{"compound": "NiPdAs", "space_group": "P-62m, hexagonal", "method": "DFT (r2SCAN)", "orbital-resolved DOS at EF for Ni 3d (eV⁻¹ per Ni atom)": 0.77, "orbital-resolved DOS at EF for Pd 4d (eV⁻¹ per Pd atom)": 0.40, "orbital-resolved DOS at EF for As 4s (eV⁻¹ per As atom)": 0.11, "orbital-resolved DOS at EF for As 4p (eV⁻¹ per As atom)": 0.47}
{"compound": "Fe3Co3Si2", "space_group": "Pmmm, orthorhombic", "method": "DFT (r2SCAN)", "remark": "metallic, and in good metals electrons carry most of the heat", "K/μ": 1.88, "longitudinal wave velocity [km s⁻¹]": 7.12, "transverse sound velocity [km s⁻¹]": 3.97, "average sound speed v_avg [km s⁻¹]": 4.42, "T_Debye [K]": 593, "κL,min [W/m·K]": 1.7}